Computed values

crystal, space group, method, remark, result
tetragonal LiSnF3, No. 99, DFT-r2SCAN, -, unit cell volume 63.65 Å³; number of atoms in the cell 5; volume per atom 12.73 Å³
CdHgZn2Te3Se, Cm, PBE0, -, volume of the conventional unit cell 486.5 Å³; number of atoms in the cell 16; volume per atom 30.41 Å³
trigonal SnNi2S3, No. 164, DFT-r2SCAN, doubtful, cell volume (Z = 2) 208.9 Å³
monoclinic GeSi3O8, No. 12, DFT (LDA), -, volume of the conventional unit cell 194.0 Å³; number of formula units Z 2
rhombohedral Ag2TaNbO6, No. 146, DFT-r2SCAN, -, unit-cell volume (hexagonal axes) 365.4 Å³; number of formula units Z 3
cubic antiperovskite Ba3NAs, -, r²SCAN+D3(BJ), -, unit cell volume 159.2 Å³; number of atoms in the cell 5
tetragonal CaYGaO4, No. 107, MACE-MPA-0+D3(BJ) (machine-learned potential), -, cell volume (Z = 2) 168.9 Å³; volume per atom 12.07 Å³
tetragonal Pd2AgHg, No. 123, DFT-r2SCAN, -, conventional cell volume 67.20 Å³; number of atoms in the cell 4
orthorhombic CoMoTeO6, No. 18, r²SCAN+U+rVV10, -, conventional cell volume 231.1 Å³; number of formula units Z 2; volume per atom 12.84 Å³
triclinic RbNaV2O6, No. 2, DFT-r2SCAN, -, unit cell volume 356.6 Å³; number of atoms in the cell 20; volume per atom 17.83 Å³
hexagonal Tl3VO3S, No. 173, DFT-r2SCAN, -, volume of the unit cell 416.3 Å³; number of atoms in the cell 16
orthorhombic SnMo3S8, No. 44, GFN1-xTB (tight binding), doubtful: it relaxed to a cell whose proportions differ from the given one's by over 8%, unit-cell volume 434.0 Å³; number of formula units Z 2
trigonal TiReS3Se, No. 156, PBE+D3(BJ), -, unit-cell volume 110.8 Å³; number of atoms in the cell 6
orthorhombic FeCo6Pd, No. 25, DFT-PBEsol, -, unit-cell volume 88.96 Å³; number of formula units Z 1; volume per atom 11.12 Å³
CsCl-type nitinol, -, OFR2, -, cell volume V 26.36 Å³; number of atoms in the cell 2
tetragonal ScMn2Al5, No. 139, PET-OMat-S (machine-learned potential), -, cell volume V 244.5 Å³; number of atoms in the cell 16; volume per atom 15.28 Å³
tetragonal PdAuAgCu, No. 99, r²SCAN+D3(BJ)-ATM+SOC, -, volume of the conventional unit cell (4 atoms) 60.26 Å³; volume per atom 15.07 Å³
orthorhombic Y3In3Si, No. 44, DFT-PBEsol, -, cell volume V 348.7 Å³; number of atoms in the cell 14; volume per atom 24.91 Å³
La2O2Te, P-3m1, r²SCAN+rVV10, -, conventional cell volume 111.9 Å³; number of atoms in the cell 5
rhombohedral Cs3TeO3F3, No. 146, r²SCAN+D4, -, conventional cell volume (hexagonal axes) 642.1 Å³; number of atoms in the cell 30
tetragonal Sc4Rh3Al16, No. 123, DFT-r2SCAN, -, cell volume V (23 atoms) 391.7 Å³
hexagonal aluminum diboride, No. 191, PET-MAD-S 1.6 (machine-learned potential), -, volume of the unit cell 25.10 Å³; number of atoms in the cell 3
hexagonal Sc3RuPd2Ga3, No. 189, DFT-r2SCAN, -, unit cell volume 151.6 Å³; number of formula units Z 1; volume per atom 16.84 Å³
tetragonal Rb2Na3Mg2Sb6, No. 99, DFT-r2SCAN, -, unit cell volume (13 atoms) 399.0 Å³; volume per atom 30.69 Å³
InGa4Sb5, I-4, DFT-r2SCAN, -, cell volume (20 atoms) 600.1 Å³
cubic zinc silicate, No. 227, DFT-r2SCAN, -, unit cell volume 539.8 Å³; number of formula units Z 8
rhombohedral Li5Ga2Al3O10, No. 160, DFT-r2SCAN, -, "unit cell volume (hexagonal axes, 60 atoms) 501.6 Å³"
tetragonal CuHgTe2, No. 122, r²SCAN+rVV10, -, volume of the unit cell 463.7 Å³; number of atoms in the cell 16
rhombohedral In3GaS3Se3, No. 146, DFT-PBEsol, -, "cell volume V (hexagonal axes, 30 atoms) 679.1 Å³"
Sn3Si5, Cm, PET-MAD-S 1.6 (machine-learned potential), -, volume of the unit cell 403.3 Å³; number of atoms in the cell 16
tetragonal MnRu2Ir5, No. 139, DFT-r2SCAN, -, volume of the unit cell 222.6 Å³; number of atoms in the cell 16; volume per atom 13.91 Å³
Mg2YGa4, C2/c, PET-OMat-S (machine-learned potential), -, volume of the unit cell (28 atoms) 564.2 Å³